- LiGa₂ [P6₂22, hexagonal], (11-21) facet: DFT-r2SCAN surface formation energy 0.45 J/m2
- xifengite (Fe₅Si₃), (10-10) facet: DFT-r2SCAN surface formation energy 2.21 J/m2
- RhBO₃ [P6₃/m, hexagonal], (21-30) facet: DFT-r2SCAN (remark: may be polar) surface formation energy 1.41 J/m2
- Pb₃SSeTe [C2/m, monoclinic], (100) facet, 13.0 Å thick film: optB86b-vdW (remark: doubtful: it includes the strain energy of another functional's geometry) surface formation energy 0.49 J/m2